Calculated properties

Na2V4O9 (space group C2/m) by r2SCAN (remark: another spin order may be lower) => net moment per formula unit 4.00 μB
elpasolite Rb2KFeF6 by PBE => net moment per formula unit 5.0 μB
BaNi2(AsO4)2 (space group R-3, no. 148) by r2SCAN+U+rVV10 => net moment per formula unit 0.00 μB
GdBiV2O8 (space group I-4m2) by PBEsol+U => net moment per formula unit 7.00 μB
Tl3AgO2F4 (space group P21/m, no. 11) by r2SCAN+rVV10 => net moment per formula unit 0.00 μB
intermetallic MoRh2 (space group Cmcm, no. 63) by r2SCAN => net moment per formula unit 0.00 μB
intermetallic CoNiPd4 (space group Amm2, no. 38) by vdW-DF2 (remark: another spin order may be lower) => net moment per formula unit 4.02 μB
lanthanum gallium garnet (La3Ga5O12) (space group C2, no. 5) by HSE06 => net moment per formula unit 0.00 μB
MgRhCo2C (magnesium rhodium cobalt carbide) (space group P4/mmm, no. 123) by rSCAN (remark: other calculations of this phase find no net moment) => net moment per formula unit 2.07 μB
intermetallic Fe2Co (space group I4/mmm, no. 139) by AM05 => net moment per formula unit 6.92 μB
Na2MnIrO6 (space group P21/c) by r2SCAN => net moment per formula unit 0.00 μB
intermetallic TiAl4 (space group I4/m, no. 87) by r2SCAN => net moment per formula unit 0.00 μB
Fe6Ga2C (iron gallium carbide) (space group P4/mmm, no. 123) by r2SCAN => net moment per formula unit 13.87 μB
NbSb3O8 (space group P-1) by PBEsol => net moment per formula unit 0.00 μB
Mg4BeSi10O25 (space group Ccc2, no. 37) by r2SCAN => net moment per formula unit 0.00 μB
Cu2MnGeSe4 (space group I-42m) by LDA (remark: other calculations of this phase find no net moment) => net moment per formula unit 4.87 μB
Tl4VSnF12 (thallium vanadium tin fluoride) (space group P-3m1, no. 164) by LDA (remark: another spin order may be lower) => net moment per formula unit 1.00 μB
olivine lithium ferrophosphate by r2SCAN+U (remark: in its own antiferromagnetic order) => net moment per formula unit 0.00 μB
Rb2K2Ge9 (rubidium potassium germanide) (space group I4mm, no. 107) by r2SCANh => net moment per formula unit 0.00 μB
Ba3TiAs3 (barium titanium arsenide) (space group Cmce, no. 64) by r2SCAN+rVV10 => net moment per formula unit 0.93 μB
iridium(IV) fluoride (IrF4) (space group Fdd2, no. 43) by HISS => net moment per formula unit 1.0 μB
NdY2O3Br3 (space group P-3m1, no. 164) by r2SCAN+rVV10 (remark: 4f moments left out) => net moment per formula unit 0.00 μB
Ba8Sc2Cr4Hf5V2As2O20 (space group P4/mmm, no. 123) by PBEsol (remark: the magnetic order is undecided) => net moment per formula unit 3.65 μB
Sr3Al2P4 (strontium aluminum phosphide) (space group C2/c, no. 15) by r2SCAN => net moment per formula unit 0.00 μB
WCl4 (space group C2/m) by r2SCAN => net moment per formula unit 0.00 μB
NaLiCrO4 (sodium lithium chromium oxide) (space group I-4, no. 82) by PBE => net moment per formula unit 0.00 μB
LaPt2Al3 (space group C2/m) by LDA => net moment per formula unit 0.00 μB
1T''-niobium(IV) telluride by r2SCAN+rVV10 => net moment per formula unit 0.00 μB
intermetallic TbPtSn (space group Pnma, no. 62) by r2SCAN (remark: 4f moments left out) => net moment per formula unit 0.00 μB
SrCaS2 (strontium calcium sulfide) (space group P4/nmm, no. 129) by r2SCAN => net moment per formula unit 0.00 μB
Cs3CdGaS4 (space group P212121) by HSE06 => net moment per formula unit 0.00 μB
intermetallic Sc8AgGa2 (space group C2/m, no. 12) by r2SCAN => net moment per formula unit 0.00 μB